{"formula": "tetragonal Ba1 Mg1 Se4 Zr1", "sg": "P4/nbm, #125", "case": "+2.4% biaxial strain in the (001) plane", "xc": "hybrid DFT (HSE06)", "remark": "without LO-TO splitting", "maximum zone-center phonon frequency (no LO-TO splitting) [cm^-1]": 338}